Crystal  Symmetry  System  Method  First-shell C bond distance (max.) [Å]  Volumetric strain [%]
α-tetrathiafulvalene (C6H4S4)  P21/c  at 8 GPa  r2SCAN+D3(BJ)  1.342  -22.50